Cu2ZnPbSe4 (space group I-4), at 4 GPa by r²SCAN => mean atomic volume 23 Å³/atom
Al$_{35.4}$Mg$_{5.8}$O$_{58.8}$ glass by r²SCAN with HSE06's shift (remark: a learned potential made the glass) => computed Tauc gap 5.345 eV, refractive index at 633 nm 1.672
HgIn2Se4 (space group I-4) by ensemble Monte Carlo (on r²SCAN's valleys corrected by HSE06) => mean electron velocity over the first 50 nm of travel (E = 100 kV/cm) 3.65 10⁷ cm/s, electron drift velocity at 100 kV/cm 0.68 10⁷ cm/s
trirutile Fe$_{2}$TeO$_{6}$, inner-shell 2p electrons of Fe atoms, reference: LaFePO, in space group 129 by r²SCAN => initial-state contribution to the binding energy shift 1.26 eV
Ag$_{2}$La$_{2}$O$_{2}$TeSe (space group P4mm, no. 99), F$_{\mathrm{O}}$, at the chemical potential limit most favorable to the defect by r²SCAN with HSE06 band edges => E$_{f}$(q = 0, E$_{F}$ = E$_{VBM}$) 1.53 eV, E$_{f}$(q = -1, E$_{F}$ = E$_{VBM}$) 3.70 eV
V-Al compound VAl (space group P2$_{1}$/m, no. 11) by r²SCAN (remark: The state that began with all its spins parallel has lost its moments, and lies 128 meV per spin above this order in r2SCAN, which is far less than parallel spins do in the model. So its spins don't follow the model, and none of these values can be relied on) => avg. spin mag. moment per V (own + induced) 1.92 μ_B
Zr$_{26.4}$La$_{8.3}$O$_{65.3}$ glass by r²SCAN+rVV10 (remark: a learned potential made the glass) => ε$_{∞}$ 4.57, static relative permittivity 23.7
CmCr2B6 (space group Immm) by r²SCAN => per-atom curium 6d orbital population (occupied states) 2.1, occupied Cm 6d band center relative to the Fermi level -4.33 eV, per-atom curium 5f orbital population (occupied states) 7.2, occupied Cm 5f band center relative to the Fermi level -2.99 eV, 3d orbital population per Cr atom (occupied states) 5.1, occupied Cr 3d band center relative to the Fermi level -2.91 eV
ordered MoSe$_{1.5}$Te$_{0.5}$ (space group C2/m, no. 12), 2D sheet, layer count 2 by HSE06+D3 => cleaving energy 0.4 J/m2
BiSbGeO5 (space group Cm) by r²SCAN => shortest Ge–neighbor distance in the first coordination shell 1.731 Å, maximum distance from Ge to its first-shell neighbors 1.796 Å
Ti-Ta-Sn compound TiTaSn$_{4}$ (space group I4/mcm, no. 140) by r²SCAN => partial DOS of Ti 3d states at E$_{F}$ per eV and Ti atom 1.01, partial DOS of Ta 5d states at E$_{F}$ per eV and Ta atom 1.05, partial DOS of Sn 5s states at E$_{F}$ per eV and Sn atom 0.036, partial DOS of Sn 5p states at E$_{F}$ per eV and Sn atom 0.35
MnPrGeO$_{5}$ (space group P$\bar{1}$, no. 2) by r²SCAN+U and HSE06 => wavenumber of the most intense infrared band 619 cm^-1, absolute infrared intensity of the most intense band 1358 km/mol, sum of IR intensities 6303 km/mol, highest polar LO phonon frequency 824 cm^-1
CsCd4As3 (space group P4/mmm) by derived from DFT (r²SCAN) => r²SCAN bandgap before the G₀W₀ correction 0.60 eV
ordered ZnSe$_{0.2}$S$_{0.8}$ (space group I$\bar{4}$m2, no. 119), Li$_{\mathrm{Zn}}$, atomic position 4e: 0, 0, 0.4 by HSE => (1+/0) level relative to the valence band maximum 0.04 eV, (1+/0) level's depth below the conduction band minimum 3.01 eV, (0/1-) level relative to the valence band maximum 0.12 eV, (0/1-) level's depth below the conduction band minimum 2.93 eV
Mg$_{2}$Ca$_{2}$AsSe$_{2}$Cl (space group Imm2, no. 44) by GGA-PBEsol => minimum optical phonon frequency ω$_{min}$ at the Γ point (imaginary modes negative) 50.01 cm^-1, relative permittivity ε$_{r}$ (electronic contribution, averaged over directions) 6.641, direction-averaged n(0) 2.577
Mo2Fe5AlB2 (space group P4/mbm) by r²SCAN => mean atomic volume 11 Å³/atom
RuGa (space group C2/m) by r²SCAN => imaginary part of the dielectric constant due to interband transitions at 3 eV 13, imaginary part of the dielectric constant due to interband transitions at 5 eV 9.2
Ti-Ta compound TiTa$_{2}$ (space group P$\bar{3}$m1, no. 164), (20$\bar{2}$1) facet by r²SCAN+rVV10 => surface energy per unit area 2.6 J/m2
ordered Hf$_{0.5}$Zr$_{0.5}$SiSe (space group P4mm, no. 99) by r²SCAN => calculated density 7.18 g/cm3, cohesive energy 5.56 eV per atom, DOS at the Fermi level 0.081 per eV per atom
LaCoSb2 (space group P4/nmm) by r²SCAN => maximum local moment m$_{max}$ 1.46 μ_B, saturation magnetisation μ_0M_s 0.00 T, absolute DOS spin polarization at E$_{F}$ 0.00 %, E(lowest non-FM order) − E(FM) -23 meV per magnetic atom
ordered W$_{0.75}$Mo$_{0.25}$Te$_{0.5}$Se$_{1.5}$ (space group P$\bar{6}$m2, no. 187) by r²SCAN+rVV10 => energy separation ΔE to the next valence band 0.61 eV
hafnium iron arsenide (HfFe$_{3}$As$_{4}$) (space group P$\bar{3}$m1, no. 164) by r²SCAN+rVV10 => total magnetic moment per atom 0.0 μ_B/atom
Nb-Zn-Ga compound Nb$_{4}$ZnGa (space group P4/mcc, no. 124) by r²SCAN => mean Bader atomic volume of niobium 17.2 Å3, mean Bader atomic volume of zinc 15.6 Å3, mean Bader atomic volume of gallium 16.9 Å3
ordered Mg$_{0.5}$Zn$_{0.5}$Ga (space group Cmcm, no. 63) by r²SCAN => ΔH$_{f}$ -0.1 eV per atom
C$_{16}$H$_{20}$Te$_{2}$ (space group P$\bar{1}$, no. 2) by r²SCAN+D3(BJ) (remark: without LO-TO splitting) => highest-frequency Γ mode without LO–TO splitting 3210 cm^-1
RuNbSb half-Heusler, As$_{\mathrm{Sb}}$, at the chemical potential limit most favorable to the defect by r²SCAN with HSE06 band edges => defect formation energy E^f for a mid-gap Fermi level 0.24 eV
Y-Ru-Zn compound Y$_{8}$RuZn$_{2}$ (space group C2/m, no. 12) by r²SCAN => shear modulus 22.2 GPa, E 58.7 GPa, Poisson ratio (ν) 0.32, calculated density 5.36 g/cm3, K 54.7 GPa, universal elastic anisotropy (A$_{U}$) 1.9
Ba2IrO6 (space group P63mc) by r²SCAN => total magnetic moment per atom 0.1 μ_B/atom
PdGaF6 (space group P-1) by r²SCAN => energy above the hull (EAH) 53 meV/atom, cohesive energy 3.67 eV per atom, calculated density 5.00 g/cm3
magnesium vanadium oxide (MgVO$_{2}$) (space group Fd$\bar{3}$m, no. 227) by r²SCAN+U (remark: without LO-TO splitting) => highest-frequency Γ mode without LO–TO splitting 575 cm^-1
ordered Sn$_{0.5}$Si$_{0.5}$O$_{2}$ (space group Cmmm, no. 65), under biaxial strain of -4.5% in the (001) plane by r²SCAN => a 5.973 Å, b lattice parameter 6.137 Å, unit-cell parameter c 3.054 Å, calculated density 6.253 g/cm3, mean NN distance 1.795 Å, shortest Sn–neighbor distance in the first coordination shell 1.973 Å
GeTe$_{3}$ (space group P4/mmm, no. 123) by SG4 => mean atomic volume 28 Å³/atom